Simulation summary

* CoAuCu (P3m1): PBEsol volume of the unit cell 39.96 Å³, number of atoms in the cell 3
* Fe5Pt4 (I4/mmm): r2SCAN conventional cell volume 247.3 Å³, number of formula units Z 2